Cs3Ta(O2)4 (space group I-42m) by r²SCAN shifted to the HSE06 gap => refractive index at long wavelengths 1.69, electronic permittivity 2.86, refractive index at 589 nm 1.71, birefringence at long wavelengths 0.079, birefringence at 589 nm 0.081, Abbe number 56
orthorhombic Bi₂Pb₃S₆ (space group Cmcm) by PBE+D3 => elastic constant C33 93.4 GPa, elastic constant C44 2.9 GPa, elastic constant C66 40.3 GPa
monoclinic Zn₂CoY₈ (space group C2/m) by r²SCAN => elastic constant (C46) 2.7 GPa
orthorhombic Ga₂CaO₄ (space group Pna2₁), at 600 K by r²SCAN => median free path (heat carriers) 9.3 nm, median speed (heat carriers) 2.5 km/s, median lifetime (heat carriers) 3.0 ps